Computed values

LDA+SOC run on Ag2B2S3Se in C2, #5 (remark: doubtful: it includes the strain energy of another functional's geometry) finished: enthalpy of formation = -0.26 eV per atom
DFT-r2SCAN run on Rb2K2SeS in Pmn21, +1% biaxial strain in the (010) plane finished: longest K bond length in the first coordination shell = 3.307 angstrom, strain perpendicular to the (010) plane = -0.891 %
DFT-r2SCAN run on NaAgN2O4 in Fdd2, #43 finished: E(VB) − E(VB−1) = 0.00 eV
r²SCAN+U run on KVO6S in P212121, #19 finished: rigidity modulus = 16 GPa, Young's modulus E = 40 GPa
GAM run on AgCu4 in I4/mmm, (110) surface, 3.8 Å film (remark: doubtful) finished: density of states within about 0.2 eV of the Fermi energy = 0.399 states/eV per atom
DFT-r2SCAN run on MgCd2S3 in P3m1, -2% biaxial strain in the (0001) plane finished: static dielectric constant κ = 7.8
DFT-r2SCAN run on Cr2GaKO8 in P-3, #147 finished: nearest-neighbour bond length d(Cr–O) = 1.60 angstrom, nearest-neighbour bond length d(Ga–O) = 1.95 angstrom, nearest-neighbour bond length d(K–O) = 2.98 angstrom
r²SCAN+U run on Ni2GeF8 in C2/m, #12 finished: enthalpy of formation = -2.41 eV per atom
r²SCAN+U+rVV10 run on NH4Fe(SO4)2·2H2O in P1 finished: spontaneous magnetization = 0.28 T
DFT-r2SCAN run on Cs2Cu3SnF12 in P21/c finished: n-type DOS effective mass = 9.0 m0, 300 K effective density of conduction-band states NC = 6.8e+20 cm⁻³, splitting between the lowest CB and the next like-spin CB = 0.20 eV, effective hole mass = 18 m0, hole density-of-states effective mass = 12 m0, effective density of states at the valence band edge at 300 K = 1e+21 cm⁻³
r²SCAN + SOC run on Sn3TeSeS in P21/m, #11 (remark: The undoped crystal's own electrons and holes change the coefficient by 10 μV/K or more up to 10¹⁹ per cm³ at 600 K and up to 10¹⁹ at 900 K, and the second set's often at heavier doping and lower temperature too. Those values, of which some even have their sign reversed, hang on the gap, and on giving electrons and holes the same relaxation time. r2SCAN usually makes a gap too narrow. HSE06 gives these bands a gap of 0.54 eV) finished: S (undoped, 300 K) = -114 μV K⁻¹, S (undoped, 600 K) = -129 μV K⁻¹, S (undoped, 900 K) = -126 μV K⁻¹
DFT-r2SCAN run on PtFeTa4 in P4/mcc, #124 finished: tantalum electric field gradient (Vzz) = 7.52 ×10²¹ V/m², η of the EFG at Ta = 0.79, magnitude of the Ta quadrupole coupling constant = 576 MHz, iron electric field gradient (Vzz) = 1.14 ×10²¹ V/m², η of the EFG at Fe = 0.00